DFT results

Formula	Space group	Method	Absorption of a small sphere in water (400 to 700 nm) [μm²/μm³]	Absorption of a small sphere in water (700 to 1350 nm) [μm²/μm³]
SnSc5	Cmmm	DFT-r2SCAN	21	6.9
LaY2Te3	P-3m1	r2SCAN+rVV10	26	19
AuSb2Te	R-3m	r2SCAN+rVV10	6.8	1.1
Sc6SiP2Se3	C2/m	DFT-r2SCAN	15	9.7
TlTcZr2	P4/mmm	DFT-r2SCAN	9.2	3.1
LaZrCo	P4/nmm	DFT-r2SCAN	12	4.9
NiPt2O6	P-31m	r2SCAN+U	6.8	10
Ir2La3O	C2/c	DFT-r2SCAN	13	5.1
AgBaTe2S4	I-42m	r2SCAN+rVV10	24	8.1
V5S4	I4/m	DFT-r2SCAN	15	4.2
Ni3GaGe3	R-3	DFT-r2SCAN	15	5.2
Pd3ScLa2Ge4	P-4m2	DFT-r2SCAN	18	6.7